Simulation summary

* AgAu2VSe4 [P-42m]: SevenNet-l3i5 (machine-learned potential) (remark: doubtful: the cell and its end members may not have kept one structure) alloy formation enthalpy from the P-43m parent compounds Au3VSe4 and Ag3VSe4 -2.158 meV atom⁻¹